Computed values

B$_2$CS (space group R3m, rhombohedral) by LDA → unit cell volume (hexagonal axes) 106.1 Å³, number of atoms in the cell 12
SrMn2Sb2 (space group P-3m1) by PBEsol (remark: not the ground state) → unit cell volume 124.3 Å³, number of formula units Z 1